With r²SCAN, we obtain for double perovskite LiBa$_{2}$IO$_{6}$ a formation energy relative to the convex hull of 0.0 meV/atom, a cohesive energy E$_{c}$ of 4.42 eV atom⁻¹, a volumetric mass density of 6.08 g cm⁻³ and a DFT+SOC formation energy of -2.011 eV atom⁻¹.